Calculated properties

1. HfCu4Si2 (P4_2/mnm): r2SCAN plasma frequency ω_p 4.29 eV, rms band velocity at the Fermi level 5.49 ×10⁵ m/s, ρ_0λ product 16.2 ×10⁻¹⁶ Ω m², lowest free-carrier plasma energy 4.22 eV, plasma frequency along the direction where it is highest 4.44 eV, ρλ product along the best axis 15.2 ×10⁻¹⁶ Ω m²
2. Sr2AgGe2 (C2/m): r2SCAN plasma frequency ω_p 2.54 eV, rms band velocity at the Fermi level 4.03 ×10⁵ m/s, ρ_0λ product 32.8 ×10⁻¹⁶ Ω m², lowest free-carrier plasma energy 1.53 eV, plasma frequency along the direction where it is highest 3.26 eV, ρλ product along the best axis 22.6 ×10⁻¹⁶ Ω m²
3. Ba2Au3GaGe4 (P-4m2): r2SCAN plasma frequency ω_p 3.68 eV, rms band velocity at the Fermi level 5.61 ×10⁵ m/s, ρ_0λ product 22.1 ×10⁻¹⁶ Ω m², lowest free-carrier plasma energy 2.18 eV, plasma frequency along the direction where it is highest 4.24 eV, ρλ product along the best axis 17.2 ×10⁻¹⁶ Ω m²
4. Ba5NiAu (C2/c): r2SCAN plasma frequency ω_p 1.36 eV, rms band velocity at the Fermi level 2.49 ×10⁵ m/s, ρ_0λ product 69.4 ×10⁻¹⁶ Ω m², lowest free-carrier plasma energy 1.21 eV, plasma frequency along the direction where it is highest 1.50 eV, ρλ product along the best axis 58.6 ×10⁻¹⁶ Ω m²
5. Ca2HfPt4Si3 (P-4m2): r2SCAN plasma frequency ω_p 3.49 eV, rms band velocity at the Fermi level 3.74 ×10⁵ m/s, ρ_0λ product 16.1 ×10⁻¹⁶ Ω m², lowest free-carrier plasma energy 2.70 eV, plasma frequency along the direction where it is highest 3.82 eV, ρλ product along the best axis 13.8 ×10⁻¹⁶ Ω m²
6. Cr2Rh2N (R-3m): r2SCAN plasma frequency ω_p 3.44 eV, rms band velocity at the Fermi level 2.77 ×10⁵ m/s, ρ_0λ product 13.4 ×10⁻¹⁶ Ω m², lowest free-carrier plasma energy 2.06 eV, plasma frequency along the direction where it is highest 3.95 eV, ρλ product along the best axis 11.0 ×10⁻¹⁶ Ω m²
7. CaRh6In5 (Cmmm): r2SCAN plasma frequency ω_p 3.93 eV, rms band velocity at the Fermi level 6.95 ×10⁵ m/s, ρ_0λ product 24.2 ×10⁻¹⁶ Ω m², lowest free-carrier plasma energy 3.54 eV, plasma frequency along the direction where it is highest 4.24 eV, ρλ product along the best axis 20.5 ×10⁻¹⁶ Ω m²
8. Mn4AuGeN2 (P-6m2): r2SCAN plasma frequency ω_p 2.53 eV, rms band velocity at the Fermi level 3.29 ×10⁵ m/s, ρ_0λ product 29.5 ×10⁻¹⁶ Ω m², lowest free-carrier plasma energy 1.67 eV, plasma frequency along the direction where it is highest 2.87 eV, ρλ product along the best axis 23.2 ×10⁻¹⁶ Ω m²
9. Zn5Ga4 (I4/mmm): r2SCAN plasma frequency ω_p 9.45 eV, rms band velocity at the Fermi level 12.8 ×10⁵ m/s, ρ_0λ product 7.68 ×10⁻¹⁶ Ω m², lowest free-carrier plasma energy 8.89 eV, plasma frequency along the direction where it is highest 9.71 eV, ρλ product along the best axis 7.62 ×10⁻¹⁶ Ω m²
10. Y2Rh3IrGe4 (P-4m2): r2SCAN plasma frequency ω_p 3.89 eV, rms band velocity at the Fermi level 4.63 ×10⁵ m/s, ρ_0λ product 18.0 ×10⁻¹⁶ Ω m², lowest free-carrier plasma energy 3.43 eV, plasma frequency along the direction where it is highest 4.68 eV, ρλ product along the best axis 14.0 ×10⁻¹⁶ Ω m²
11. Ca3LaIr2 (C2/m): r2SCAN plasma frequency ω_p 2.33 eV, rms band velocity at the Fermi level 3.17 ×10⁵ m/s, ρ_0λ product 31.7 ×10⁻¹⁶ Ω m², lowest free-carrier plasma energy 2.14 eV, plasma frequency along the direction where it is highest 2.64 eV, ρλ product along the best axis 26.8 ×10⁻¹⁶ Ω m²
12. Ra3EuTa2O9 (P-3m1): r2SCAN plasma frequency ω_p 0.52 eV, rms band velocity at the Fermi level 1.25 ×10⁵ m/s, ρ_0λ product 343 ×10⁻¹⁶ Ω m², lowest free-carrier plasma energy 0.51 eV, plasma frequency along the direction where it is highest 0.54 eV, ρλ product along the best axis 336 ×10⁻¹⁶ Ω m²